DFT results

[r2SCAN+rVV10] orthorhombic Co₂P: ρ_calc = 7.82 g cm⁻³, ΔE vs. competing phases = 40 meV atom⁻¹, E_coh per atom = 4.93 eV/atom, DOS at the Fermi level = 0.26 per eV per atom [experiment: density = 7.55 g/cm³ (theoretical density)]
[r2SCAN meta-GGA] tetragonal BaOs₄B₄ (space group P4₂/n): ρ_calc = 13.09 g cm⁻³, ΔE vs. competing phases = 73 meV atom⁻¹, E_coh per atom = 6.78 eV/atom, DOS at the Fermi level = 0.72 per eV per atom
[DFT (PBE)] tetragonal LaPtAlO (space group P4/nmm): ρ_calc = 8.04 g cm⁻³, ΔE vs. competing phases = 80 meV atom⁻¹, E_coh per atom = 6.06 eV/atom, DOS at the Fermi level = 0.31 per eV per atom
[optB86b-vdW] Sb2TeSe2 (space group R3m): ρ_calc = 6.11 g cm⁻³, ΔE vs. competing phases = -4 meV atom⁻¹
[r2SCAN meta-GGA] tetragonal Fe₃Be₈Al (space group I-42d): ρ_calc = 4.17 g cm⁻³, ΔE vs. competing phases = 13 meV atom⁻¹, E_coh per atom = 4.20 eV/atom, DOS at the Fermi level = 0.30 per eV per atom
[DFT (PBE)] Fe2RuSi2 (space group C2/m): ρ_calc = 7.73 g cm⁻³, ΔE vs. competing phases = 72 meV atom⁻¹, E_coh per atom = 5.55 eV/atom, DOS at the Fermi level = 0.30 per eV per atom
[HSE06 hybrid DFT] tetragonal Lu₂BiO₂ (space group I4/mmm): ρ_calc = 10.21 g cm⁻³
[r2SCAN meta-GGA] orthorhombic BaRh₅SnGe₂ (space group Cmcm): ρ_calc = 8.97 g cm⁻³, E_coh per atom = 5.01 eV/atom, DOS at the Fermi level = 0.86 per eV per atom
[r2SCAN+rVV10] BiAs (space group Fm-3m): ρ_calc = 8.90 g cm⁻³, ΔE vs. competing phases = 51 meV atom⁻¹, E_coh per atom = 2.80 eV/atom, DOS at the Fermi level = 0.04 per eV per atom
[r2SCAN+U+rVV10] rhombohedral Mn₂IBrCl₂ (space group R3m): ρ_calc = 4.04 g cm⁻³, ΔE vs. competing phases = 35 meV atom⁻¹
[r2SCAN meta-GGA] hexagonal Zr₅CuSn₃ (space group P6₃/mcm): ρ_calc = 7.65 g cm⁻³, ΔE vs. competing phases = -16 meV atom⁻¹, E_coh per atom = 5.28 eV/atom, DOS at the Fermi level = 0.75 per eV per atom
[r2SCAN meta-GGA] tetragonal ordered Hg₀.₅Zn₀.₅Te (space group I-42d): ρ_calc = 6.82 g cm⁻³, ΔE vs. competing phases = 5 meV atom⁻¹, E_coh per atom = 1.99 eV/atom